## HgIn<sub>2</sub>SnSe<sub>2</sub>S<sub>4</sub> (space group I4<sub>1</sub>/amd)
r2SCAN+rVV10 results
shear modulus G: 18 GPa
modulus of elasticity: 48 GPa

## La<sub>3</sub>Al<sub>5</sub>O<sub>12</sub> garnet, calculated at 600 K
DFT (r2SCAN) results
phononic part of the thermal conductivity: 4.2 W/(m·K)
isotopically pure lattice thermal conductivity: 4.2 W/(m·K)
lattice thermal conductivity κ<sub>L</sub> for 100 nm grains: 2.8 W/(m·K)
thermal diffusivity α (lattice only): 1.3 mm²/s
volumetric heat capacity at constant volume: 3.17 MJ/(m³ K)
heat-capacity-weighted relative anharmonic linewidth (% of phonon frequency): 3.2